Simulation summary

Formula	Space group	System	Theory	Remark	Result	experiment
Pt2GeSi	Pmma, No. 51	-	PBEsol	-	heat of formation -0.53 eV/atom	-
anatase hafnium dioxide	I41/amd, No. 141	+1% uniaxial strain parallel to [001]	PBE0	-	theoretical band-gap energy 6.90 eV	HfO2 (phase not stated): band gap 6.0 eV (gate oxide)
Pd0.746Cu0.254	Fm-3m, No. 225	random solid solution	r2SCAN	-	cell volume per atom 14.1 Å3/atom	-
Na2TiPoO6	R3	-	r2SCAN	-	number of 3d electrons per titanium atom in filled states 1.9; occupied Ti 3d band center relative to the valence band maximum -2.23 eV; number of 6p electrons per polonium atom in filled states 1.3; occupied Po 6p band center relative to the valence band maximum -4.12 eV; number of 2p electrons per oxygen atom in filled states 5.0; occupied O 2p band center relative to the valence band maximum -1.45 eV	-
Ba2RhZn2	C2/m	-	r2SCAN	-	absorption cross section per particle volume (C_abs/V) for a small sphere immersed in water, 400 to 700 nm 22 μm²/μm³; absorption cross section per particle volume (C_abs/V) for a small sphere immersed in water, 700 to 1350 nm 7.1 μm²/μm³	-
Ba2Y2CuPtO8	Pnma, No. 62	-	r2SCAN	-	electron DOS effective mass 13 mₑ; N_c at 300 K 1.1e+21 cm^-3; splitting between the lowest CB and the next like-spin CB 0.00 eV; hole eff. mass 8.6 mₑ; DOS effective mass m*_DOS (holes) 10 mₑ; N_v at 300 K 8.4e+20 cm^-3	-
VWCr14	Cmmm, No. 65	-	r2SCAN+SOC	-	magnetocrystalline anisotropy constant 0.45 MJ/m³; E_MCA 0.040 meV per magnetic atom	-
CuPt4Al5	P4/m, No. 83	-	PBEsol	without LO-TO splitting	highest-frequency Γ mode without LO–TO splitting 353 cm-1	-